DFT results

We ran r2SCAN meta-GGA on BaCrHO2 [Cm] and found that its cell volume per atom is 13.1 Å³ per atom.